First-principles data

r²SCAN+U run on K4Cu3MgF12 (Cmmm) finished: magnetic moment = 0.00 μ_B/atom
r2SCAN run on Ba3NbF10 (Cmcm) finished: magnetic moment = 0.07 μ_B/atom
r2SCAN run on V4InGeN2 (P-6m2) finished: magnetic moment = 0.05 μ_B/atom
r2SCAN run on La2ScIn2 (P4/mbm) finished: magnetic moment = 0.00 μ_B/atom